DFT results

formula & functional & segregation energy at the most favourable site [eV] & excess volume per solute atom [Å³] \\
\hline
Pt with Au in solid solution (600 K) & DFT (r2SCAN) & -0.383 & 1.98 \\